DFT results

Task: estimate the r2SCAN+rVV10 result for LaCeO2I2 (P4mm).
Answer: EFG Vzz (La) 10.5 ×10²¹ V/m², electric field gradient asymmetry η at the lanthanum nucleus 0.09, magnitude of the La quadrupole coupling constant 52.4 MHz, highest zero-field quadrupole resonance frequency of the La nuclei 11.2 MHz, EFG Vzz (O) -0.53 ×10²¹ V/m² and electric field gradient asymmetry η at the oxygen nucleus 0.15

Task: estimate the HSE06 result for Ca5Ga6O14 (No. 36).
Answer: optical dielectric constant 3.08, refraction index 1.75, birefringence Δn 0.004, optical reflectivity at photon energies below Eg 0.075 and high-frequency polarizability α∞ 33.1 Å³ per formula unit

Q: What does DD-RSH-CAM give for a Ti antisite on the Zr site in Pb3ZrTi2O9 (No. 25)?
A: The charge-state transition level (0/2+) under the CBM is 3.76 eV.

Q: What does OFR2 give for IrSe2 (Pnma)?
A: The calculated Eg^dir is 0.55 eV.

Task: estimate the r2SCAN with spin–orbit coupling result for conduction electrons in defect chalcopyrite ZnAl2Te4.
Answer: thermopower S with 1e+18 carriers/cm³ at 300 K -391 μV K⁻¹, thermopower S with 1e+19 carriers/cm³ at 300 K -211 μV K⁻¹, thermopower S with 1e+20 carriers/cm³ at 300 K -112 μV K⁻¹ and thermopower S with 1e+21 carriers/cm³ at 300 K -44 μV K⁻¹

Q: What does r2SCAN+rVV10 give for KCe2Se4 (No. 74)?
A: The worst-axis ρ0λ is 741 ×10⁻¹⁶ Ω m² and the spin polarization P of the electric current is 100 %.

Task: estimate the r2SCAN+rVV10 with HSE06 band edges result for a Ga vacancy in ordered Ga0.5Al0.5Sb (No. 160) (in the growth environment that most promotes this defect).
Answer: ΔHf (EF = E_VBM + Eg/2) 2.01 eV

Task: estimate the r2SCAN shifted to the HSE06 gap result for BaMgGe (No. 194).
Answer: calculated absorption edge offset above Eg 0.20 eV, direct absorption edge (α = 10 μm⁻¹) 0.99 eV, α at 589 nm (direct transitions only) 50 per μm and ideal solar conversion efficiency of a 0.5 micron thick PV cell without phonon-assisted absorption 3.0 %

Task: estimate the r²SCAN result for BaCdP2O7 (P-1).
Answer: average phonon frequency of the Ba atoms 98 1/cm, average phonon frequency of the Cd atoms 120 1/cm, average phonon frequency of the P atoms 633 1/cm and average phonon frequency of the O atoms 502 1/cm

Task: estimate the r²SCAN result for a (112)-oriented surface of Ag2Zn2Al (No. 15).
Answer: γ_surf 0.85 J/m²

Q: What does r2SCAN+rVV10 give for Tl5PS4F2 (No. 38)?
A: The me* (DOS) is 0.58 m_e, the NC (300 K) is 1.1e+19 cm^-3, the energy offset of the second conduction band from the first is 0.71 eV, the hole effective mass mh* is 1.1 m_e, the valence band DOS mass is 1.6 m_e and the 300 K effective density of valence-band states NV is 5.2e+19 cm^-3.

Q: What does MS2 give for CsAuCdSe2 (No. 67) ((001)-plane biaxial strain: +1.5%, cell clamped out of plane)?
A: The calculated smallest direct gap is 2.386 eV.

Q: What does r²SCAN give for ordered In0.6Al0.4Sb0.4As0.6 (No. 44)?
A: The hole effective mass mh* harmonically averaged over directions is 0.095 m_e.

Task: estimate the WC result for Sr3Pb3Sn2O2 (R-3m) (1 + 1 superlattice).
Answer: calculated band gap 0.00 eV

Task: estimate the r²SCAN result for Rb2PtO2 (No. 71).
Answer: shear modulus 26 GPa and elastic modulus (E) 70 GPa

Q: What does r²SCAN give for RbNaTlSb (No. 160)?
A: The non-SOC r2SCAN band gap is 0.81 eV.